When a Pt dopant on a Hf site (Pt_Hf) in a-Hf₃₃.₃₃O₆₆.₆₇ (at.%) (mean over sites) is calculated with HSE06 hybrid DFT (remark: this method missed its lab check; a learned potential made the glass), the vertical CTL (+1 → 0) vs. VBM is 2.13 eV, the vertical charge transition level below the CBM, charge +1 to 0 is 3.48 eV, the vertical CTL (0 → +1) vs. VBM is 0.06 eV, the vertical charge transition level below the CBM, charge 0 to +1 is 5.55 eV, the vertical CTL (0 → -1) vs. VBM is 4.61 eV and the vertical charge transition level below the CBM, charge 0 to -1 is 1.01 eV.

When Y2AuZn (space group P4/mmm) is calculated with r2SCAN meta-GGA, the Y 4d contribution to N(EF) in states per eV per Y atom is 0.77, the Au 5d contribution to N(EF) in states per eV per Au atom is 0.065 and the Zn 3d contribution to N(EF) in states per eV per Zn atom is 0.013.

When LiInAs2O7 (space group C2) is calculated with G₀W₀@r2SCAN (with r2SCAN's spin-orbit coupling added), the computed G0W0+SOC direct band gap is 5.93 eV and the lowest direct bandgap relative to the fundamental bandgap (one-shot GW with spin-orbit interaction) is 0.09 eV.

We ran r2SCAN+rVV10 on ordered InAs₀.₁₂₅P₀.₈₇₅ (space group F4̄3m) (temperature: 300) and found that its r2SCAN Boltzmann-transport lattice thermal conductivity κl along the best-conducting direction at 300 K is 40.03 W/(m·K), its directionally averaged lattice thermal conductivity κl at 300 K for a monoisotopic composition (Peierls–Boltzmann equation, r2SCAN) is 40.27 W/(m·K), its four-phonon contribution to the total scattering rate of heat-carrying phonons at 300 K (BTE, r2SCAN) is 23.0 %, its r2SCAN BTE mean free path Λ50 at 50% thermal conductivity accumulation at 300 K is 596.8 nm, its a-axis lattice thermal conductivity at 300 K (r2SCAN, phonon BTE) is 40.03 W/(m·K) and its b-axis κl at T = 300 K obtained by solving the BTE with the r²SCAN functional is 40.03 W/(m·K).